Calculated properties

| compound | symmetry | functional | result |
|---|---|---|---|
| Ca2AlGaSb2O10 | C2, no. 5 | DFT-PBEsol | unit cell volume (32 atoms) 403.4 Å³ |
| VMo2B2 | P4/mbm, no. 127 | DFT (r2SCAN) | unit cell volume 107.8 Å³; number of atoms in the cell 10 |
| Ta2NiSi3 | Fmmm, no. 69 | DFT (r2SCAN) | unit cell volume (Z = 8) 679.5 Å³; volume per atom 14.16 Å³ |
| Nb2TiPdSi4 | Pm, no. 6 | DFT-PBEsol | unit cell volume 118.7 Å³; number of atoms in the cell 8 |
| CSe2 | Ima2, no. 46 | DFT-PBEsol | unit cell volume 565.6 Å³; number of formula units Z 8 |
| Mo3NbSe8 | P-6m2 | rev-vdW-DF2 | unit cell volume 248.7 Å³; number of atoms in the cell 12 |
| GdRh2Pt2 | Fddd, no. 70 | PBE+U | unit cell volume (Z = 8) 771.6 Å³ |
| LiTa3Os4 | R-3m | DFT (r2SCAN) | unit cell volume (hexagonal axes) 366.2 Å³; number of formula units Z 3 |
| YNbO4 | I41/amd | DFT-PBEsol | unit cell volume (24 atoms) 344.9 Å³ |
| Ga6TeSe2S3 | Cm, no. 8 | SevenNet-l3i5+D3(BJ) (machine-learned potential) | unit cell volume 580.4 Å³; number of formula units Z 2; volume per atom 24.18 Å³ |
| CdSe | Fm-3m | rev-vdW-DF2 | unit cell volume 185.1 Å³; number of formula units Z 4; volume per atom 23.13 Å³ |
| LaPd2In | R-3m, no. 166 | HISS | unit cell volume (hexagonal axes, Z = 3) 268.7 Å³ |